DFT results

- Ge5Sb3 (Pm-3m): r²SCAN unit cell volume (Z = 1) 183.7 Å³
- triclinic TiVO4(OH) (P-1): r²SCAN+U+rVV10 unit cell volume (Z = 4) 298.9 Å³